DFT results

With GGA-PBEsol, we obtain for rock-salt NaCl in Fm-3m (-0.8% uniaxial strain along [110]) a calculated density of 2.224 g/cm3, an average distance from each atom to its closest neighbor of 2.791 Å, a d$_{min}$(Cl–first shell) of 2.791 Å, a longest Cl–neighbour distance in the first coordination sphere of 2.799 Å and a mean strain normal to the load axis of 0.232 %. In the lab, unstrained NaCl (halite, Fm-3m) shows a density of 2.2 g/cm³.
Calculations on cubic WO$_3$ with LAK (remark: doubtful) yield an electron band mass of 0.29 mₑ. Experimentally, WO3 (P21/c) has an electron mass of 0.9 m_e (298 K, approximate value).
With r²SCAN, we obtain for VO in Pmmn a fully quasi-harmonic mean linear thermal expansivity at room temperature computed with r2SCAN of 8.4 ppm/K, a percentage of the positive CTE contribution offset by negative-Grüneisen modes at room temperature (r2SCAN) of 1 % and a r2SCAN mismatch in average coefficient of linear thermal expansion at room temperature against a target of 17 × 10⁻⁶/K of 8.9 ppm/K.
With GGA-PBEsol, we obtain for a neutral N interstitial (N$_\text{i}$) in delta-MoN in P6$_3$mc (32 atoms per supercell) a largest displacement of a host atom of 0.335 Å.